First-principles data

Crystal; Space group; Theory; Mean distance from the Cl site to its 6 nearest neighbours [Å]
BaSrPtCl; P2₁/m, no. 11; r2SCAN; 3.331